DFT results

Compound  Space group  Functional  Remark  Result
ordered AlP0.375As0.625  R3m  PBEsol  -  unit-cell volume (hexagonal axes, 48 atoms) 1055 Å³
simple cubic Si  -  PBE  -  unit-cell volume (1 atom) 16.18 Å³
Sr4Ga3Sn  Pmm2  r2SCAN  -  unit-cell volume 257.4 Å³; number of atoms in the cell 8; volume per atom 32.17 Å³
VRuFePt  Pmmm  r2SCAN  doubtful  unit-cell volume 54.77 Å³; number of formula units Z 1
RbRhSe2  R3m  MS1  -  unit-cell volume (hexagonal axes) 293.2 Å³; number of formula units Z 3
ZrPtAl  P-62m  PBEsol  -  unit-cell volume (Z = 3) 156.7 Å³; volume per atom 17.41 Å³
K2W2O7  P21/c  r2SCAN  -  unit-cell volume 320.5 Å³; number of atoms in the cell 22
MgSiSbAs  I212121  PET-OMAD-S (machine-learned potential)  -  unit-cell volume 421.9 Å³; number of formula units Z 4; volume per atom 26.37 Å³
rock-salt PbTe  Fm-3m  r2SCAN-L  -  unit-cell volume (Z = 4) 281.8 Å³
CaAl2SeTe3  P1  HISS+SOC  -  unit-cell volume 228.7 Å³; number of atoms in the cell 7
ZrSe2Cl2  P-1  PET-OMAD-S+D3(BJ) (machine-learned potential)  -  unit-cell volume 230.7 Å³; number of atoms in the cell 10
CsRbAgAuCl6  F-43m  r2SCAN  -  unit-cell volume 1074 Å³; number of formula units Z 4; volume per atom 26.84 Å³